First-principles data

## WTa3 (Cmmm)
DFT-HSE06 results
unit cell volume: 139.3 Å³
number of atoms in the cell: 8

## InGaO3 (Cm)
PBE+D3(BJ) results
unit cell volume (20 atoms): 247.6 Å³

## SmScO3 (Pnma)
RPBE results
unit-cell volume: 265.6 Å³
number of formula units Z: 4

## V2Pt3Zn (P4/mmm)
DFT-PBEsol results
unit cell volume: 83.14 Å³
number of formula units Z: 1

## Al2ZrS5 (C2/c)
r2SCAN+rVV10 results
unit cell volume: 1297 Å³
number of formula units Z: 8

## SbBO3 (P21/c)
DFT-r2SCAN results
cell volume (Z = 4): 277.0 Å³

## ScCoNiB2 (I-4m2)
WC results
volume of the conventional unit cell (10 atoms): 99.41 Å³

## calcite calcium carbonate (R-3c)
SevenNet-0+D3(BJ) (machine-learned potential) results
unit-cell volume (hexagonal axes, Z = 6): 371.1 Å³

## half-Heusler TiIrAs
DFT-r2SCAN results
unit-cell volume (12 atoms): 205.4 Å³

## HfRu3N4 (Pm-3m)
SOGGA results
cell volume V (8 atoms): 80.14 Å³

## hexagonal potassium bismuthide (P63/mmc)
PET-OMAD-S (machine-learned potential) results
cell volume V: 352.4 Å³
number of atoms in the cell: 8

## Sr2TiRuO6 (I4/m)
MACE-MPA-0 (machine-learned potential) results
volume of the unit cell: 249.4 Å³
number of formula units Z: 2
volume per atom: 12.47 Å³

## GaSc2BN4 (Pmm2)
rev-vdW-DF2 results
cell volume V (Z = 1): 111.9 Å³
volume per atom: 13.98 Å³

## SiGe (Cm)
DFT-r2SCAN results
unit cell volume (24 atoms): 512.6 Å³
volume per atom: 21.36 Å³

## Lu2PtCoSb2 (R3m)
DFT-PBEsol results
unit-cell volume (hexagonal axes): 376.8 Å³
number of atoms in the cell: 18

## MnNbP2 (P-3m1)
DFT-PBE results
volume of the conventional unit cell (Z = 1): 57.77 Å³

## LiAgCu (P3m1)
HSEsol+SOC results
volume of the conventional unit cell (Z = 1): 43.22 Å³
volume per atom: 14.41 Å³

## barium nickelate (P63cm)
DFT-r2SCAN results
unit cell volume (30 atoms): 397.5 Å³

## Mg7Cd(TeO4)(SO4)7 (P1)
r2SCAN0 results
volume of the unit cell: 548.2 Å³
number of atoms in the cell: 48

## sodium manganese trichloride (R-3)
DFT-PBEsol results
unit cell volume (hexagonal axes, 30 atoms): 681.7 Å³

## KPu4Br8 (R-3m)
r2SCAN+rVV10 results
cell volume V (hexagonal axes): 1306 Å³
number of formula units Z: 3
volume per atom: 33.49 Å³

## Ge3Si5C4 (Pm)
DFT-PBEsol results
cell volume V: 163.9 Å³
number of formula units Z: 1

## Zr2CN (P4/mmm)
PET-MAD-S 1.6 (machine-learned potential) results
volume of the conventional unit cell (4 atoms): 50.41 Å³

## MgCd3Hg2S6 (P3m1)
PET-OMAD-S (machine-learned potential) results
unit-cell volume (Z = 1): 294.9 Å³